Calculated properties

DFT-r2SCAN predicts that BaIn$_{3}$Ir$_{2}$ [No. 63] has a unit cell volume of 565.7 Å³, a number of formula units Z of 4 and a volume per atom of 23.57 Å³.